First-principles data

With r²SCAN+U, we obtain for barium yttrium iron oxide (Ba3YFe2O9) [P-3m1] a magnetisation of 0.40 T and a spin polarisation at Fermi level of 92 %.

Calculations on ytterbium manganese iridium germanide (YbMnIrGe2) [I-4m2] with r2SCAN yield a magnetisation of 0.020 T and a spin polarisation at Fermi level of -39 %.

With r²SCAN+U, we obtain for potassium silver neptunium bromide (KAgNpBr6) [P-31c] a magnetisation of 0.11 T.

Calculations on Ni3Rh2 intermetallic [Immm] with r2SCAN yield a magnetisation of 0.86 T and a spin polarisation at Fermi level of -62 %.

With r²SCAN+rVV10, we obtain for NaCu2TeCl8 [P-1] a magnetisation of 0.040 T.

Calculations on cesium indium neptunium chloride (CsIn2NpCl6) [R3] with r²SCAN+rVV10 yield a magnetisation of 0.14 T.

With r2SCAN, we obtain for gadolinium iron silicide (GdFe2Si2) [I4/mmm] a magnetisation of 1.79 T and a spin polarisation at Fermi level of 22 %.

With r2SCAN, we obtain for plutonium tantalum oxide (PuTa3O10) [Fddd] a magnetisation of 0.18 T.

Calculations on Fr2TlVF6 [R-3m] with r²SCAN+U yield a magnetisation of 0.12 T.

With r²SCAN+U, we obtain for usovite-type Ba2CaCuFe2F14 a magnetisation of 0.38 T.

With r²SCAN+U, we obtain for Mn2UPuO8 [Cmmm] a magnetisation of 0.92 T and a spin polarisation at Fermi level of 100 %.

With r²SCAN+U, we obtain for strontium calcium chromium fluoride (SrCaCrF7) [Pnma] a magnetisation of 0.25 T.

With r2SCAN, we obtain for CoNi14Cu intermetallic [Amm2] a magnetisation of 0.81 T and a spin polarisation at Fermi level of -75 %.

With r2SCAN, we obtain for EuMnCoGe2 [I-4m2] a magnetisation of 1.18 T and a spin polarisation at Fermi level of 56 %.

With r2SCAN, we obtain for Sc2In3 intermetallic [P4/m] a magnetisation of 0.034 T and a spin polarisation at Fermi level of 14 %.

Calculations on sodium thallium cerium iodide (Na2TlCeI6) [R3] with r²SCAN+U yield a magnetisation of 0.027 T.